K<sub>3</sub>NaTh<sub>2</sub>Se<sub>6</sub> in C2/m, monoclinic by r2SCAN+rVV10 -> mean Bader basin volume (K) 21.7 Å³, mean Bader basin volume (Na) 10.0 Å³, mean Bader basin volume (Th) 22.5 Å³, mean Bader basin volume (Se) 41.3 Å³
Zr<sub>10</sub>Zn<sub>3</sub>Bi<sub>3</sub> in P-62m, hexagonal by r2SCAN -> mean Bader basin volume (Zr) 19.0 Å³, mean Bader basin volume (Zn) 23.2 Å³, mean Bader basin volume (Bi) 30.8 Å³
La<sub>6</sub>Rh<sub>3</sub>Ag in P2<sub>1</sub>/m, monoclinic by r2SCAN -> mean Bader basin volume (La) 27.4 Å³, mean Bader basin volume (Rh) 33.1 Å³, mean Bader basin volume (Ag) 36.7 Å³
rubidium manganese tribromide in P6<sub>3</sub>/mmc, hexagonal by r2SCAN+U+rVV10 -> mean Bader basin volume (Rb) 30.0 Å³, mean Bader basin volume (Mn) 11.8 Å³, mean Bader basin volume (Br) 37.0 Å³
Pd9ZnIn2 in P4/mmm by r2SCAN -> mean Bader basin volume (Pd) 16.2 Å³, mean Bader basin volume (Zn) 11.3 Å³, mean Bader basin volume (In) 14.5 Å³
YMg<sub>5</sub> in P-62m, hexagonal by r2SCAN -> mean Bader basin volume (Y) 24.8 Å³, mean Bader basin volume (Mg) 23.6 Å³
V<sub>3</sub>CrRu<sub>4</sub> in Pmmm, orthorhombic by r2SCAN -> mean Bader basin volume (V) 9.2 Å³, mean Bader basin volume (Cr) 10.1 Å³, mean Bader basin volume (Ru) 17.4 Å³
Ca<sub>2</sub>AgSi in Fm-3m, cubic by r2SCAN -> mean Bader basin volume (Ca) 14.3 Å³, mean Bader basin volume (Ag) 29.8 Å³, mean Bader basin volume (Si) 36.3 Å³
HfZrNi<sub>4</sub>In<sub>2</sub> in P-6m2, hexagonal by r2SCAN -> mean Bader basin volume (Hf) 14.2 Å³, mean Bader basin volume (Zr) 14.2 Å³, mean Bader basin volume (Ni) 15.3 Å³, mean Bader basin volume (In) 18.2 Å³
Na<sub>5</sub>BaTaP<sub>4</sub> in Cc, monoclinic by r2SCAN+rVV10 -> mean Bader basin volume (Na) 10.9 Å³, mean Bader basin volume (Ba) 27.8 Å³, mean Bader basin volume (Ta) 16.3 Å³, mean Bader basin volume (P) 45.5 Å³
BaGdFe<sub>2</sub>O<sub>5</sub> in Pmma, orthorhombic by r2SCAN+U -> mean Bader basin volume (Ba) 22.2 Å³, mean Bader basin volume (Gd) 13.9 Å³, mean Bader basin volume (Fe) 9.3 Å³, mean Bader basin volume (O) 12.9 Å³
Y2AuAl2 in C2/m by r2SCAN -> mean Bader basin volume (Y) 17.4 Å³, mean Bader basin volume (Au) 34.7 Å³, mean Bader basin volume (Al) 21.9 Å³
DyH<sub>2</sub>Br in R-3m, rhombohedral by r2SCAN+rVV10 -> mean Bader basin volume (Dy) 14.6 Å³, mean Bader basin volume (H) 7.5 Å³, mean Bader basin volume (Br) 32.0 Å³
orthorhombic potassium tetrathioantimonate by r2SCAN+rVV10 -> mean Bader basin volume (K) 21.5 Å³, mean Bader basin volume (Sb) 18.7 Å³, mean Bader basin volume (S) 36.0 Å³
Sr<sub>3</sub>SnS<sub>4</sub> in I4/mmm, tetragonal by r2SCAN+rVV10 -> mean Bader basin volume (Sr) 18.6 Å³, mean Bader basin volume (Sn) 24.0 Å³, mean Bader basin volume (S) 33.1 Å³
CaLaMg10 in Pmmm by r2SCAN -> mean Bader basin volume (Ca) 18.8 Å³, mean Bader basin volume (La) 31.4 Å³, mean Bader basin volume (Mg) 18.9 Å³
FeNiRh4Al2 in P4/mmm by r2SCAN -> mean Bader basin volume (Fe) 9.8 Å³, mean Bader basin volume (Ni) 10.5 Å³, mean Bader basin volume (Rh) 18.4 Å³, mean Bader basin volume (Al) 5.3 Å³
TlHg<sub>2</sub>Cl<sub>4</sub> in P1, triclinic by r2SCAN+rVV10 -> mean Bader basin volume (Tl) 30.0 Å³, mean Bader basin volume (Hg) 23.9 Å³, mean Bader basin volume (Cl) 29.6 Å³
Y<sub>2</sub>Ga<sub>3</sub> in Fdd2, orthorhombic by r2SCAN -> mean Bader basin volume (Y) 17.1 Å³, mean Bader basin volume (Ga) 24.2 Å³
Y<sub>3</sub>NiAl<sub>3</sub>Si<sub>2</sub> in P-62m, hexagonal by r2SCAN -> mean Bader basin volume (Y) 15.4 Å³, mean Bader basin volume (Ni) 23.6 Å³, mean Bader basin volume (Al) 13.6 Å³, mean Bader basin volume (Si) 29.2 Å³
K<sub>2</sub>CeScTe<sub>4</sub> in P2/m, monoclinic by r2SCAN+rVV10 -> mean Bader basin volume (K) 22.4 Å³, mean Bader basin volume (Ce) 22.5 Å³, mean Bader basin volume (Sc) 12.5 Å³, mean Bader basin volume (Te) 49.9 Å³
C<sub>4</sub>H<sub>12</sub>Cl<sub>3</sub>N<sub>4</sub>O<sub>2</sub>Rh in P-1, triclinic by r2SCAN+rVV10 -> mean Bader basin volume (Rh) 12.8 Å³, mean Bader basin volume (C) 8.5 Å³, mean Bader basin volume (O) 14.5 Å³, mean Bader basin volume (N) 12.9 Å³, mean Bader basin volume (H) 4.8 Å³, mean Bader basin volume (Cl) 32.9 Å³
BaRh<sub>2</sub>Si in Pmmn, orthorhombic by r2SCAN -> mean Bader basin volume (Ba) 26.8 Å³, mean Bader basin volume (Rh) 21.2 Å³, mean Bader basin volume (Si) 14.8 Å³
SrPd<sub>2</sub>Au<sub>10</sub> in Fmmm, orthorhombic by r2SCAN -> mean Bader basin volume (Sr) 17.8 Å³, mean Bader basin volume (Pd) 15.9 Å³, mean Bader basin volume (Au) 19.6 Å³